| crystal | symmetry | theory | QP energy gap at the vertex-corrected QSGW level [eV] | E_g^dir (QSGW + vertex) [eV] |
|---|---|---|---|---|
| Ba3AlN3 | No. 176 | QSGW with the vertex | 1.71 | 1.86 |